{"compound": "triclinic C8H6O2N2S4", "space_group": "P-1", "method": "r²SCAN+rVV10", "E_above_hull [meV atom⁻¹]": 214, "crystal binding energy relative to isolated atoms [eV per atom]": 4.85, "mass per unit volume [g cm⁻³]": 1.82}